Compound & Space group & Theory & Mean Sr Bader volume [Å^3] & Mean Ni Bader volume [Å^3] \\
\hline
NiSr$_{3}$ & No. 62 & r2SCAN meta-GGA & 32.8 & 54.3 \\